| Crystal | Symmetry | Case | measured | Method | Remark | Result |
|---|---|---|---|---|---|---|
| NiZn/CdZnTe2 (001) interface | - | - | - | r²SCAN with HSE06 band edges | this method failed its lab check | n-type Schottky barrier 0.64 eV; p-type Schottky barrier 0.83 eV |
| Ba3Ti2O7 | Fmm2 | at 7.5 GPa | - | DFT-PBEsol | - | static relative permittivity 121.5 |
| C20H12F2N4O4 | C2/c | - | - | MACE-MPA-0+D3(BJ) (machine-learned potential) | doubtful: it relaxed to a cell whose proportions differ from the given one's by over 8% | atomic volume 10.4 Å³/atom |
| GaInZnO4 | R3m, #160 | indium-site silver | - | DD-RSH-CAM | - | zero-phonon energy for hole capture at a centre of charge -1 2.58 eV; lattice relaxation energy for hole capture by the -1 charge state 0.89 eV; average phonon energy for hole capture in charge state -1 43 meV; lower limit on the Huang–Rhys factor for hole capture by a center of charge -1 20.5; classical activation energy for non-radiative capture of a hole by the defect with charge -1 0.80 eV; free-to-bound emission peak (radiative hole capture, initial q = -1) 1.69 eV |
| AuPd3Ca2Si4 | P-4m2, #115 | - | - | DFT (r2SCAN) | - | color coordinate L* 79; CIELAB red-green coordinate a* 4; colour coordinate b* 13; C*_ab 14 |
| CrSr2O3Br | P4/nmm, #129 | - | - | r²SCAN+U+rVV10 | - | energy separation to the next valence band of the same spin 0.00 eV |
| C12H9BrClN3O4 | P-1, #2 | - | - | r²SCAN+rVV10 shifted to the HSE06 gap | - | refractive index at 589 nm for light polarized at 36° to b 1.69; refractive index at 39° from [001] at a wavelength of 589 nm 1.93; RI at 589 nm (vibration direction 41° from a) 2.07 |
| Li2CN2 | I4/mmm | - | - | r²SCAN shifted to the HSE06 gap | - | ordinary-ray index of refraction at a wavelength of 589 nm 1.50; refractive index at 589 nm for light polarized along c 2.07 |
| PuSrO4 | C2/m, #12 | - | - | DFT (r2SCAN) | - | Pu atomic magnetic moment μ(Pu) 1.99 Bohr magnetons |
| hexagonal Si3N4 (11-20) grown on MgF2 (110) | - | - | - | r²SCAN+rVV10 with HSE06 band edges | - | hole barrier from Si3N4 into MgF2 2.14 eV; electron barrier from MgF2 into Si3N4 -1.70 eV |
| MoMgO4 | Cmcm, #63 | - | - | DFT (r2SCAN) | - | E_hull 8 meV/atom; atomisation energy per atom 5.60 eV atom⁻¹; mass per unit volume 3.90 g/cm³ |
| CaLi2SiSe4 | I-4, #82 | - | - | MS2 | doubtful: it includes the strain energy of another functional's geometry | ΔH_f -1.14 eV atom⁻¹ |
| Mo4IrRhAl6 | P-3m1 | - | - | PET-OMAD-S (machine-learned potential) | without LO-TO splitting | highest-frequency Γ mode without LO–TO splitting 581 cm⁻¹ |
| Ir2FeHf3 | P4/mmm, #123 | (001) biaxial strain, ε = +1.2% | - | DFT (r2SCAN) | - | cell length a 3.263 Å; unit cell dimension c 9.591 Å; mass per unit volume 15.86 g/cm³; average nearest-neighbour interatomic distance 2.784 Å; shortest Hf nearest-neighbour distance 2.766 Å; largest Hf–ligand distance in the first coordination shell 3.271 Å |
| I-42d ZnSiAs2(110) on I-42d CuInS2(110) | - | - | - | r²SCAN+rVV10 with dielectric-dependent hybrid r²SCAN band edges | not checked against measurements | hole barrier from ZnSiAs2 into CuInS2 0.35 eV; electron barrier from CuInS2 into ZnSiAs2 0.97 eV |
| (11-20)-oriented Ni2PtSi3 surface | R3m, #160 | t_film = 3.7 Å | - | r²SCAN+rVV10 | - | N(E) within ~0.2 eV of E_F 0.628 states/eV per atom |
| Y6SbS4 | Cmcm, #63 | - | - | DFT (r2SCAN) | - | EFG V_zz (Sb) -14.1 ×10²¹ V/m²; asymmetry parameter of the electric field gradient at Sb 0.68; magnitude of the Sb quadrupole coupling constant 185 MHz; highest-frequency Sb NQR line 51.5 MHz |
| ThK2SeS2 | C2/m, #12 | interstitial hydrogen | - | r²SCAN+rVV10 with HSE06 band edges | - | (+/-) charge transition level above the VBM 2.09 eV; (+/-) charge transition level below the CBM 1.57 eV |
| Cu2SrBaSb2 | Imm2, #44 | - | - | optB86b-vdW | - | N(E) within ~0.4 eV of E_F 0.222 states/eV per atom |
| amorphous Hf76Al16Ti8 oxide | - | - | - | r²SCAN+rVV10 | a learned potential made the glass | electronic dielectric constant ε_el 4.23; static dielectric constant 19.2 |
| tausonite (TiSrO3) | - | strontium-site calcium, site fraction 1/8 | undoped TiSrO3 (Pm-3m): band gap 3.2 eV (298 K) | HISS | doubtful: the cell's symmetry or starting geometry may have kept it from a lower structure | calculated largest energy gap near the Fermi level 4.120 eV; calculated gap between the highest occupied and lowest unoccupied levels 4.120 eV |
| Zn–Ge–Si–In–O glass (16.5 at.% Zn, 11.8 at.% Ge, 7.9 at.% Si, 3.1 at.% In and 60.6 at.% O) | - | - | - | r²SCAN+rVV10 | a learned potential made the glass; this method failed its lab check; its conductivities tend to be low | κ_AF(300 K) 0.654 W/m·K; 300 K thermal diffusivity 0.284 mm²/s |
| RuZrP | Pnma, #62 | - | - | DFT (r2SCAN) | - | atomic volume 15.3 Å³/atom |
| WTaAgO6 | R3, #146 | - | - | DFT (r2SCAN) | - | magnetic moment per atom 0.00 Bohr magnetons per atom |